Simulation summary

rock-salt lead selenide | PET-MAD-S 1.6 (machine-learned potential) | conventional cell volume: 236.9 Å³ | number of atoms in the cell: 8
orthorhombic GaSbSeTe$_{2}$ (space group Imm2, orthorhombic) | rev-vdW-DF2 | cell volume V: 568.3 Å³ | number of formula units Z: 4
TiP-type HfAs (space group P63/mmc) | r²SCAN | volume of the unit cell: 158.1 Å³ | number of formula units Z: 4
monoclinic CaO$_{3}$(BrO$_{3}$) (space group P2$_{1}$/m, monoclinic) | r²SCAN | volume of the unit cell: 269.9 Å³ | number of formula units Z: 2
tetragonal Ba$_{2}$CaNBi (space group P4/mmm, tetragonal) | r²SCAN | volume of the conventional unit cell: 154.2 Å³ | number of formula units Z: 1
Rb5ZnGeBr3 (space group P21/m) | r²SCAN | unit cell volume: 1585 Å³ | number of formula units Z: 4
hexagonal potassium iodide (space group P6$_{3}$/mmc, hexagonal) | r²SCAN+rVV10 | unit cell volume: 173.6 Å³ | number of atoms in the cell: 4 | volume per atom: 43.40 Å³
hexagonal TbMn$_{6}$GaGe$_{5}$ (space group P-6m2, hexagonal) | r²SCAN | unit cell volume: 199.8 Å³ | number of formula units Z: 1
RuB4 (space group Pnnm) | PET-OMat-S (machine-learned potential) | volume of the conventional unit cell (10 atoms): 82.39 Å³
orthorhombic RuNiCu (space group Fmm2, orthorhombic) | GGA-PBE | conventional cell volume: 151.0 Å³ | number of atoms in the cell: 12 | volume per atom: 12.58 Å³
FeSi-type manganese monosilicide | rev-vdW-DF2 | unit-cell volume (Z = 4): 91.36 Å³
orthorhombic GeSiO$_{4}$ (space group C222$_{1}$, orthorhombic) | RPBE | volume of the conventional unit cell: 359.9 Å³ | number of formula units Z: 4
Fe2Co2Ge (space group R-3m) | r²SCAN | volume of the conventional unit cell (hexagonal axes): 174.5 Å³ | number of atoms in the cell: 15
triclinic GeSi$_{11}$ (space group P1, triclinic) | PET-OMAD-S (machine-learned potential) | conventional cell volume: 242.7 Å³ | number of formula units Z: 1
trigonal Ir$_{7}$Fe$_{2}$ (space group P-31m, trigonal) | GGA-PBEsol (remark: not the ground state) | unit cell volume (Z = 1): 121.0 Å³ | volume per atom: 13.45 Å³
orthorhombic BiSbTe$_{3}$ (space group Pmn2$_{1}$, orthorhombic) | r²SCAN+D3(BJ) | cell volume V (Z = 4): 686.7 Å³ | volume per atom: 34.33 Å³
CrOBr (space group Pmmn) | r²SCAN+U | conventional cell volume: 108.9 Å³ | number of formula units Z: 2 | volume per atom: 18.15 Å³
Sr2Sc5In3O2 (space group I4/mmm) | r²SCAN | conventional cell volume (24 atoms): 537.1 Å³
tetragonal InBP$_{2}$ (space group P-4m2, tetragonal) | PET-OMat-S (machine-learned potential) | unit cell volume (Z = 1): 72.17 Å³
orthorhombic AuMn$_{2}$TiO$_{4}$ (space group Pmmm, orthorhombic) | DFT-LDA | conventional cell volume: 89.07 Å³ | number of atoms in the cell: 8 | volume per atom: 11.13 Å³
orthorhombic Sr$_{4}$TiRuO$_{8}$ (space group Cmmm, orthorhombic) | r²SCAN | conventional cell volume: 386.1 Å³ | number of formula units Z: 2
monoclinic Pb$_{4}$S$_{2}$SeTe (space group Cm, monoclinic) | optB88-vdW (remark: doubtful: it relaxed to a cell whose proportions differ from the given one's by over 8%) | unit-cell volume: 585.1 Å³ | number of formula units Z: 2
rhombohedral Gd$_{8}$O$_{5}$N$_{4}$H$_{2}$ (space group R3m, rhombohedral) | r²SCAN | volume of the unit cell (hexagonal axes): 840.2 Å³ | number of formula units Z: 3
cubic PtInSi (space group F-43m, cubic) | DFT-LDA | conventional cell volume: 222.0 Å³ | number of atoms in the cell: 12